formula; symmetry; case; method; result; expt.
MgSe2; #58; -; r2SCAN+rVV10; "density 4.40 g/cc; decomposition energy (negative if stable) 44 meV atom⁻¹; cohesive energy 3.37 eV/atom"; -
Y3Rh2Cu2Zn4; #71; -; r²SCAN; "density 7.22 g/cc; cohesive energy 3.84 eV/atom; density of states at the Fermi energy 0.483 per eV per atom"; -
RbNiCrF6; #216; -; r2SCAN+U; "density 4.15 g/cc; decomposition energy (negative if stable) 52 meV atom⁻¹"; -
BaZn(CO3)2; #166; -; r²SCAN; "density 4.38 g/cc; decomposition energy (negative if stable) 30 meV atom⁻¹; cohesive energy 5.56 eV/atom"; -
LiI3; #132; -; r2SCAN+D4; density 3.42 g/cc; -
WTe2I; Pmmn; -; r2SCAN+rVV10; "density 7.91 g/cc; decomposition energy (negative if stable) 74 meV atom⁻¹; cohesive energy 3.78 eV/atom; density of states at the Fermi energy 0.36 per eV per atom"; -
Cs4RbAu2Cl3; #10; -; r2SCAN+rVV10; "density 5.39 g/cc; decomposition energy (negative if stable) 18 meV atom⁻¹; cohesive energy 3.05 eV/atom"; -
Ba2MnRuO6; #166; -; r²SCAN; "density 6.40 g/cc; decomposition energy (negative if stable) 9 meV atom⁻¹; cohesive energy 5.39 eV/atom"; -
RbCuBr2; #84; -; r2SCAN+rVV10; "density 3.27 g/cc; decomposition energy (negative if stable) 61 meV atom⁻¹; cohesive energy 3.09 eV/atom"; -
KIBr2; #62; -; r2SCAN+rVV10; "density 3.98 g/cc; decomposition energy (negative if stable) -28 meV atom⁻¹; cohesive energy 2.39 eV/atom"; -
Ca3RhO6; #14; -; r²SCAN; "density 4.18 g/cc; cohesive energy 5.11 eV/atom"; -
RbSnIBr2; #127; -; r2SCAN+rVV10; "density 4.22 g/cc; decomposition energy (negative if stable) 34 meV atom⁻¹; cohesive energy 2.94 eV/atom"; -
MgIn2Po4; R-3m; -; r2SCAN+rVV10; "density 6.99 g/cc; decomposition energy (negative if stable) 25 meV atom⁻¹; cohesive energy 2.80 eV/atom; density of states at the Fermi energy 0.03 per eV per atom"; -
rock salt CaSe; #225; -; r²SCAN; "density 3.79 g/cc; decomposition energy (negative if stable) -388 meV atom⁻¹; cohesive energy 4.64 eV/atom"; density 3.8 g/cm³ (cubic, 298 K), cohesive energy 776 kJ/mol (heats of formation)
K3InP2; Ibam; -; r²SCAN; "density 2.58 g/cc; decomposition energy (negative if stable) -23 meV atom⁻¹; cohesive energy 2.49 eV/atom"; density 2.58 g/cm³ (orthorhombic, X-ray density)
LaAuO3; Pnma; -; r²SCAN; "density 8.61 g/cc; decomposition energy (negative if stable) 96 meV atom⁻¹; cohesive energy 5.17 eV/atom"; -
B2 ScRu; Pm-3m; -; PBEsol; "density 7.617 g/cc; avg. NN distance r_NN 2.745 angstrom; lattice parameter along the a axis 3.169 angstrom; mean bond length between the Ru site and its 8 nearest neighbours 2.745 angstrom"; density 7.4 g/cm³ (B2), a = 3.203 Å (CsCl type)
Li2BaSiS4; I-42m; -; r2SCAN+rVV10; "density 2.94 g/cc; decomposition energy (negative if stable) -30 meV atom⁻¹; cohesive energy 4.43 eV/atom"; -
Hg6S3F2; Fmm2; -; r2SCAN+D4; "density 8.79 g/cc; decomposition energy (negative if stable) 49 meV atom⁻¹"; -
Na2SrV3O9; #14; -; r2SCAN+U; "density 3.55 g/cc; decomposition energy (negative if stable) -2 meV atom⁻¹"; -
ZnTe; -; +0.8% biaxial strain in the (001) plane; PBEsol; "density 5.709 g/cc; avg. NN distance r_NN 2.632 angstrom; minimum first-shell distance around Te 2.632 angstrom; distance from tellurium to the furthest atom in its first coordination sphere 2.632 angstrom; strain perpendicular to the (001) plane -0.919 %"; unstrained ZnTe (sphalerite, F-43m): density 5.668 g/cm³
CsAgBr3; #139; -; r²SCAN; "density 4.92 g/cc; cohesive energy 2.61 eV/atom; density of states at the Fermi energy 0.19 per eV per atom"; -
K2NaAlP2; #72; -; r2SCAN+rVV10; "density 2.13 g/cc; decomposition energy (negative if stable) -66 meV atom⁻¹; cohesive energy 3.01 eV/atom"; K2NaAlP2 (phase not stated): density 2.1 g/cm³ (orthorhombic, X-ray density)
orthorhombic SrSnO3; #62; -; r²SCAN; "density 6.37 g/cc; decomposition energy (negative if stable) -39 meV atom⁻¹; cohesive energy 5.20 eV/atom"; density 6.434 g/cm³ (perovskite, from unit-cell volume)
Mg2NBr; #166; -; r²SCAN; "density 3.88 g/cc; decomposition energy (negative if stable) 79 meV atom⁻¹; cohesive energy 3.53 eV/atom"; -
K2GeO3; #36; -; r²SCAN; "density 3.05 g/cc; cohesive energy 4.27 eV/atom"; K2GeO3 (phase not stated): density 3.4 g/cm³ (294.65 K)
NaCa2CmSe4; #139; -; r²SCAN; "density 5.28 g/cc; decomposition energy (negative if stable) 12 meV atom⁻¹; cohesive energy 4.49 eV/atom"; -
GaAlS3; #9; -; r²SCAN; "density 2.92 g/cc; decomposition energy (negative if stable) 9 meV atom⁻¹; cohesive energy 4.08 eV/atom"; -
SbSeBr; #62; -; optB86b-vdW; "density 5.40 g/cc; decomposition energy (negative if stable) -41 meV atom⁻¹"; density 5.57 g/cm³ (298 K, X-ray)
CaThSi2; #59; -; r2SCAN+rVV10; "density 5.73 g/cc; decomposition energy (negative if stable) 17 meV atom⁻¹; cohesive energy 5.21 eV/atom; density of states at the Fermi energy 0.48 per eV per atom"; -
In2AlHTe3S; #8; -; r²SCAN; "density 4.27 g/cc; cohesive energy 3.02 eV/atom"; -
NaAuS2; #12; -; r2SCAN+rVV10; "density 5.32 g/cc; decomposition energy (negative if stable) 34 meV atom⁻¹; cohesive energy 3.35 eV/atom"; -